First-principles data

formula, space group, system, theory, RPBE adsorption energy of N relative to that of O [eV]
A15 Mo₃Pt, "Pm3̄n, #223", slab: large, RPBE, -0.11